BaAlSn3 (space group I4mm) by r2SCAN => net magnetic moment 0.00 μB per formula unit
TaVTe<sub>4</sub>Se<sub>4</sub> (space group P2) by TPSS (remark: another spin order may be lower) => net moment 0.66 μB/formula unit
LaZrIr (space group P4/nmm) by PBEsol => net magnetic moment 0.00 μB/formula unit
Ni<sub>4</sub>RuTa<sub>3</sub>Te<sub>4</sub> (space group P2/m) by r2SCAN+rVV10 => magnetic moment per formula unit 0.00 μB
Pt<sub>5</sub>CoAl<sub>6</sub> (space group Cmmm) by r2SCAN (remark: doubtful: it relaxed to a cell whose proportions differ from the given one's by over 8%; another spin order may be lower) => total spin moment 1.84 μB/formula unit
double perovskite Cs<sub>2</sub>LiLuCl<sub>6</sub> by r2SCAN+rVV10 => magnetic moment 0.00 μB per formula unit
Co<sub>2</sub>GaAlO<sub>5</sub> (space group P6<sub>3</sub>/mmc) by r2SCAN => net magnetic moment 0.00 μB per formula unit
Na<sub>3</sub>RhF<sub>6</sub> (space group P2<sub>1</sub>/c) by r2SCAN+rVV10 => total magnetic moment per formula unit 0.00 μB
MnPtO3 (space group R-3) by B3PW91 => total spin moment 0.00 μB per formula unit
berthierite (FeSb<sub>2</sub>S<sub>4</sub>) by r2SCAN (remark: in its own antiferromagnetic order) => total spin moment 0.00 μB/formula unit
W<sub>2</sub>Ru<sub>5</sub>GeB<sub>2</sub> (space group P4/mbm) by r2SCAN => magnetic moment 0.00 μB/formula unit
NaBaNpCl<sub>6</sub> (space group P-31c) by r2SCAN+U => magnetic moment per formula unit 4.00 μB
CdGaPS (space group R3m) by r2SCAN+rVV10 => magnetic moment 0.00 μB/formula unit
(B3P4H16)(BF4) (space group Cm) by r2SCAN+rVV10 => total magnetic moment per formula unit 0.00 μB
Rb<sub>3</sub>KLi<sub>2</sub>Fe<sub>2</sub>F<sub>12</sub> (space group P4/nmm) by r2SCAN => total magnetic moment 0.00 μB/formula unit
La<sub>7</sub>Cu<sub>16</sub>FeO<sub>32</sub> (space group C2) by r2SCANh (remark: the magnetic order is undecided) => net moment per formula unit 3.00 μB
ScBO (space group P-3m1) by r2SCAN+rVV10 => net moment per formula unit 0.00 μB
TiBAsO<sub>6</sub> (space group P1) by HSE06 => total magnetic moment 0.00 μB/formula unit
UCr<sub>2</sub>B<sub>6</sub> (space group Immm) by r2SCAN => magnetic moment per formula unit 0.00 μB
KNa<sub>2</sub>PO<sub>4</sub> (space group Pmn2<sub>1</sub>) by r2SCAN+rVV10 => magnetic moment 0.00 μB/formula unit
Ba<sub>8</sub>CaTe<sub>3</sub>O<sub>18</sub> (space group P2<sub>1</sub>/c) by r2SCAN => net magnetic moment 0.00 μB/formula unit
Li5Mn2P3O6 (space group P2) by HSE06 => magnetic moment 0.00 μB per formula unit
Cs<sub>15</sub>Mn<sub>2</sub>O<sub>3</sub> (space group P-6) by r2SCAN => net magnetic moment 0.00 μB per formula unit
Li<sub>2</sub>SiAs<sub>2</sub> (space group I-42d) by r2SCAN+rVV10 => magnetic moment per formula unit 0.00 μB